At the PBEsol level, Ti2VSi2Ge (Cmmm, No. 65) shows a formation energy of -0.5 eV/atom.
At the r2SCAN level, a (0001)-oriented TbPt2Sn surface (P6_3/mmc, No. 194) (terminated by Tb over Pt) shows a work function of 2.3 eV.
According to r2SCAN+rVV10, a Pb(111)/InSe(0001) [P6_3/mmc] stack has a shortest distance across of 3.41 Å and an interface dipole of -0.513 eV.
At the WC level, In4AlN5 (Imm2) (+1.2% uniaxial strain along [010]) shows a calculated band gap of 0.0 eV.
According to r2SCAN+rVV10, Hf0.57Al0.31Si0.06Ti0.06Ox glass (remark: a learned potential made the glass) has an electronic dielectric constant of 3.90 and a static dielectric constant of 16.0.
At the r2SCAN level, Cs2AuCl (P4/mmm) shows a mean electron effective mass of 0.38 m_e.
At the r2SCAN level, the (10-11) surface of ScFe6Ge6 (P6/mmm) (ending in half a plane of Sc over Ge) shows a surface energy of 1.6 J/m2.
At the derived from HSE06, and from the study of self-trapping (r2SCAN, with the carrier's self-interaction removed), with any spin-orbit correction level, Rb2CaHgF6 (P2_1/m, No. 11) shows a calculated band gap, with any spin-orbit shift, less the depth of the self-trapped electron's level of 1.77 eV.
In experiments on Al0.5Ga0.5Sb (alloy, F-43m), the Knoop hardness is 335 kgf/mm² (polycrystal). At the PET-OMAD-S (machine-learned potential) level, GaAlSb2 (Pmm2, No. 25) shows a shear modulus (Hill average) of 27.67 GPa, a Young's modulus (Hill average) of 69.65 GPa, a Poisson's ratio (Hill average) of 0.259, a Vickers hardness (empirical estimate) of 4.178 GPa, a longitudinal speed of sound in a polycrystal of 4.165 km/s and a transverse speed of sound in a polycrystal of 2.376 km/s.
According to r2SCAN, Mg2Ge3O8 (C2/m, No. 12) has a highest mode slope of 4.7 cm-1/GPa, a highest mode Gruneisen parameter of 0.96, a least Gruneisen parameter of modes from 50 cm-1 of 0.59 and a bulk modulus of 158 GPa.
At the r2SCAN + spin-orbit coupling level, AgRhGeS4 (Imma, No. 74) (remark: The undoped crystal's own electrons and holes change the coefficient by 10 μV/K or more up to 10¹⁹ per cm³ at 900 K, and the second set's often at heavier doping and lower temperature too. Those values hang on the gap, and on giving electrons and holes the same relaxation time. r2SCAN usually makes a gap too narrow. HSE06 gives these bands a gap of 1.52 eV) shows a undoped conductivity over relaxation time (a, 600 K) of 0.00049 ×10¹⁸ per Ω m s, a undoped conductivity over relaxation time (a, 900 K) of 0.028 ×10¹⁸ per Ω m s, a undoped conductivity over relaxation time (b, 600 K) of 0.00064 ×10¹⁸ per Ω m s, a undoped conductivity over relaxation time (b, 900 K) of 0.034 ×10¹⁸ per Ω m s, a undoped conductivity over relaxation time (c, 600 K) of 0.00046 ×10¹⁸ per Ω m s and a undoped conductivity over relaxation time (c, 900 K) of 0.027 ×10¹⁸ per Ω m s.
According to PBEsol, Ba2PtSe (P4/mmm, No. 123) has an elastic constant C13 of 13.78 GPa, an elastic constant C33 of 95.76 GPa, an elastic constant C44 of 13.72 GPa, a Poisson's ratio (Hill average) of 0.281, a longitudinal speed of sound in a polycrystal of 3.192 km/s and a transverse speed of sound in a polycrystal of 1.763 km/s.
According to r2SCAN+rVV10 with HSE06 band edges, a Mn substitutional on Zn (Mn_Zn) in CdZnTe2 (Cm, No. 8) (position 2a, x/a = 0.49, y/b = 0, z/c = 0.49) has a unpaired electrons (charge 0) of 5.
According to r2SCAN+rVV10, a TiAl3(001)/ZrGeTe4(010) stack has a shortest distance across of 2.64 Å and an interface dipole of -0.0200 eV.
According to r2SCAN, Rb2SrNp2O7 (I4/mmm, No. 139) has a volume of 18 Å³/atom.
According to r2SCAN, Zr4ZnC2S (P-6m2, No. 187) has a colour CIELAB (L*) of 69, a colour CIELAB (a*) of 4, a colour CIELAB (b*) of -2 and a colour CIELAB (C*) of 5.
At the r2SCAN+U shifted to the HSE06 gap level, Ni2SbO3 (P-1, No. 2) shows a calculated onset above band gap of 0.02 eV, an onset of direct absorption at 10 per μm of 2.33 eV, a direct absorption at 589 nm of 5.8 per μm and an efficiency of an ideal solar cell 0.5 μm thick by direct absorption of 29.0 %.
According to r2SCAN+U, CrWO3 (P2_1/c, No. 14) has a bulk over shear modulus of 2.45, a longitudinal sound speed of 5.69 km/s, a transverse sound speed of 2.92 km/s, a mean sound speed of 3.27 km/s, a Debye temperature of 435 K and a minimum lattice thermal conductivity of 1.3 W/(m K).
According to r2SCAN, AuInSn (F-43m, No. 216) has a bulk modulus of 73 GPa.
When Bi2S3 (Pnma) is measured, the band gap is 1.3 eV (298 K). At the HSE06 level, Bi2S3 (R-3c) shows a calculated band gap of 1.5 eV.
At the r2SCAN + spin-orbit coupling level, NbVIrPt (Pmmm, No. 47) shows a magnetic anisotropy constant of 1.11 MJ/m³ and a magnetic anisotropy energy of 0.42 meV per magnetic atom.
According to r2SCAN+rVV10, CsScGeBr6 (P312) has a mean electron effective mass of 42.00 m_e.
According to r2SCAN, MgIrPtGa (F-43m, No. 216) has a volume of 14 Å³/atom.
At the r2SCAN+U level, NiMnO(BO3) (Pc, No. 7) shows a mean Bader basin volume (Ni) of 8.8 Å³, a mean Bader basin volume (Mn) of 8.0 Å³, a mean Bader basin volume (B) of 1.6 Å³ and a mean Bader basin volume (O) of 12.1 Å³.
According to r2SCAN+rVV10, a MgTe2(110)/Ga2AsP(100) [zincblende (110)] stack has a work of separation of 0.589 J/m², a shortest distance across of 2.69 Å and an interface dipole of -0.379 eV.
According to r2SCAN + spin-orbit coupling, Co2IrPd (R-3m, No. 166) has a spin magnetisation of 1.08 T.
At the r2SCAN level, CuRh2O4 (I4_1/amd, No. 141) shows a resistivity times mean free path along worst axis of 73.6 ×10⁻¹⁶ Ω m² and a spin polarisation of current of -99 %.
According to r2SCAN, UMnAsN (P4/nmm, No. 129) has a field gradient Vzz (Mn) of 1.85 ×10²¹ V/m², a field gradient's asymmetry (Mn) of 0.46, a quadrupole coupling size (Mn) of 14.7 MHz, a highest NQR line (Mn) of 4.26 MHz, a field gradient Vzz (As) of -1.16 ×10²¹ V/m² and a field gradient's asymmetry (As) of 0.06.
At the r2SCAN with HSE06 band edges level, Li on Ca's site in Ca9CdO10 (C2/m) (site 2a at 0 0 0) (remark: further charges may be stable) shows a transition level above valence band (0/-1) of 1.03 eV and a transition level below conduction band (0/-1) of 4.06 eV.
According to r2SCAN+rVV10 shifted to the HSE06 gap, C17H12MnNO4 (P-1) has a refractive index at long wavelengths of 1.87, an electronic permittivity of 3.50, a refractive index at 589 nm of 1.95, a birefringence at long wavelengths of 0.335, a birefringence at 589 nm of 0.402 and a Abbe number of 14.
According to r2SCAN, LaRhPdSnAs (P4/nmm, No. 129) has a width of hyperbolic range of 0.00 eV and a mean interband ε2 from 800 to 2500 nm of 27.
According to r2SCAN + spin-orbit coupling, K2Pt(H2O2)(CN)4 (C2/c, No. 15) has a r2SCAN gap with the coupling of 1.62 eV.